(In2O3)0.418(HfO2)0.426(SnO2)0.156 glass was studied in r2SCAN+rVV10 (remark: a learned potential made the glass), where its harmonic phonon specific heat at 100 K equals 0.146 J/g·K, its harmonic phonon specific heat at 150 K equals 0.211 J/g·K, its harmonic phonon specific heat at 200 K equals 0.262 J/g·K, its harmonic phonon specific heat at 250 K equals 0.299 J/g·K, its harmonic phonon specific heat at 300 K equals 0.326 J/g·K and its harmonic phonon specific heat at 400 K equals 0.359 J/g·K.
Within rSCAN, the Zr-Al compound Zr2Al3 (P4/m, tetragonal) is found to have a volume per atom of 18.5 A^3/atom.
the Ni-Hf-Sn compound Ni2HfSn (P63/mmc, hexagonal) was studied in DFT-r2SCAN, where its Bader volume averaged over Ni sites equals 14.7 Å^3, its Bader volume averaged over Hf sites equals 13.8 Å^3 and its Bader volume averaged over Sn sites equals 19.2 Å^3.
the Zr-Co-Ga compound Zr3CoGa (C2/m, monoclinic) was studied in DFT-r2SCAN, where its magnitude of C_Q(Ga) equals 4.67 MHz and its frequency of the uppermost Ga NQR line equals 2.66 MHz.
Within r2SCAN with spin–orbit coupling, In3AlP4 (P-43m) is found to have an undoped electrical conductivity over relaxation time at 900 K of 0.00020 ×10¹⁸ per Ω m s.
Within r2SCAN with hybrid band edges, the Ta0.6Zn0.4O1.9/InAs interface (remark: a learned potential made the glass; this method failed its lab check) is found to have a CBO (Ta0.6Zn0.4O1.9 minus InAs) of 2.693 eV and a VBO (barrier for holes from InAs into Ta0.6Zn0.4O1.9) of 2.781 eV.
Within r2SCAN+rVV10, Li3Pb2PaSe6 (lithium lead protactinium selenide) (C2/m, monoclinic) is found to have an effective hole mass along a direction 9° from the a axis of 0.23 m₀, a b-axis hole effective mass of 0.78 m₀ and a hole effective mass at 9° from the normal to the ab plane of 1.3 m₀.
A single tellurium impurity atom in Ni-Sn compound Ni3Sn4 (C2/m, monoclinic) was studied in DFT-r2SCAN (remark: it replaces Sn; with a chemical potential of 0.0 eV for the replaced atom), where its solution energy relative to the elemental solute equals 0.20 eV.
The (11-20) surface plane of SrInAlGe2 (strontium indium aluminum germanide) (P3m1, trigonal) (4.4 Å thick film) was studied in DFT-r2SCAN, where its conduction band minimum below the vacuum level equals 3.53 eV.
Within PET-OMAD-S (machine-learned potential), GaAl2As2Sb (Imm2, orthorhombic) ((010) plane strained biaxially by +1.2%) is found to have a lattice thermal conductivity at 300 K, averaged over x, y and z of 25.34 W/m·K and an orientation-averaged phonon thermal conductivity at 300 K for isotopically pure material of 25.66 W/m·K.
Within r2SCAN+rVV10 with HSE06 band edges, an O dopant on an I site (O_I) in rubidium triiodide (Pnma, orthorhombic) (4c site (0.34, 0.25, 0.35)) is found to have a number of unpaired electrons per defect of charge +1 of 0.00, a number of unpaired electrons per defect of charge 0 of 1 and a number of unpaired electrons per defect of charge -1 of 0.00.
Within DFT-PBEsol, In2AsN (P4/mmm, tetragonal) (at 6 GPa) is found to have a minimum optical phonon frequency ω_min at the Γ point (imaginary modes negative) of -150.1 1/cm.
Within DFT-r2SCAN, the (510) surface of Y2Zr3Ru2 (C2/c) is found to have a WF of 3.55 eV.
TiP2Se6 (R3, rhombohedral) was studied in r2SCAN+rVV10, where its convex hull distance ΔE_hull equals 0.0 meV per atom, its cohesive energy per atom equals 3.65 eV atom⁻¹ and its density equals 4.19 g/cm3.
Li4Br3F (Pmn21, orthorhombic) was studied in DFT-r2SCAN, where its volume per atom equals 20.3 A^3/atom.
Within r2SCAN+rVV10, the Na(110)/Sr-terminated SrSnO3(010) interface is found to have an interfacial separation of 2.69 Å.
Ge9Sb40Te51 glass (at.%) was studied in r2SCAN with HSE06's shift (remark: a learned potential made the glass; this method failed a lab check: Tauc gap, between like materials), where its calculated optical band gap (Tauc) equals 0.488 eV.
Within DFT-r2SCAN, the Zr–vacancy complex (Zr_Y–V_Y) in cubic yttrium oxide (Ia-3, cubic) is found to have an association energy for (Zr_Y-V_Y) (q = -2) from Zr_Y (q = +1) + V_Y (q = -3) (positive means attraction) of 1.07 eV.
Within HSE06 with spin–orbit coupling, Ba2SnSbAs (P21/m, monoclinic) is found to have an intrinsic carrier conc. (T = 300 K) of 3.9e+16 cm⁻³, an intrinsic carrier conc. (T = 600 K) of 1.7e+18 cm⁻³ and an intrinsic carrier conc. (T = 900 K) of 7.9e+18 cm⁻³.
Within DFT-r2SCAN, NaInP2S7 (C2, monoclinic) is found to have a convex hull distance ΔE_hull of 20 meV per atom, a cohesive energy per atom of 3.39 eV atom⁻¹ and a density of 2.48 g/cm3.
Within r2SCAN with HSE06 band edges, the In vacancy (V_In) in monoclinic indium niobate (remark: further charges may be stable) is found to have a (2+/+) CTL above the VBM of 1.41 eV, a (2+/+) CTL below the CBM of 3.40 eV, a (+/3-) CTL above the VBM of 1.60 eV and a (+/3-) CTL below the CBM of 3.21 eV.
Within DFT-r2SCAN, CsBeScSe3 (cesium beryllium scandium selenide) (Cmcm, orthorhombic) is found to have a formation energy per atom of -1.58 eV atom⁻¹.
Hf5Si3(10-10) grown on Dy2O3(110) was studied in r2SCAN+rVV10 (remark: this method failed a lab check: work of separation), where its separation work equals 2.19 J m⁻².
CuGa3Sb2Se2 (P-4m2, tetragonal) was studied in DFT-PBEsol, where its minimum optical phonon frequency ω_min at the Γ point (imaginary modes negative) equals 43.90 1/cm.
The Al–N complex (Al_Ga–N_O) in beta-gallium oxide was studied in DFT-HSE06 (remark: Al_Ga–N_O(+3) has rearranged away from the named sites), where its metastable (3+/2+) CTL above the VBM equals 1.77 eV and its metastable (3+/2+) CTL below the CBM equals 2.42 eV.
Within r2SCAN shifted to the HSE06 gap, praseodymium orthotantalate (P21/c, monoclinic) is found to have a refractive index n at 38° from [100] (λ = 589 nm) of 2.11, a n(589 nm) at 48° from c of 2.14 and a n_b(589 nm) of 2.15.
Gd2ThP3 (gadolinium thorium phosphide) (Immm, orthorhombic) was studied in DFT-r2SCAN, where its g(E_F) equals 0.28 per eV per atom.
K3NaTl2Br6 (potassium sodium thallium bromide) (C2/m, monoclinic) was studied in r2SCAN+rVV10, where its formation energy per atom equals -1.58 eV atom⁻¹.
MnSnS2 (manganese tin sulfide) (Pmn21, orthorhombic) was studied in r2SCAN+rVV10, where its formation energy per atom equals -0.79 eV atom⁻¹.
Within DFT-r2SCAN, rubidium silanide (P21/m, monoclinic) is found to have a m_h at 21° to the (100) plane normal of 0.68 m₀, a b-axis hole effective mass of 1.4 m₀ and a hole effective mass at 8° from [10−1] of 3.0 m₀.
Within DFT-r2SCAN, the (211) surface plane of germanium nitride (P-43m, cubic) is found to have a surface energy per unit area of 1.65 J m⁻².
Within DFT-HSE06, the Lu-Pd-Al compound LuPd5Al4 (P4/mmm, tetragonal) is found to have a calculated energy band gap of 0.00 eV.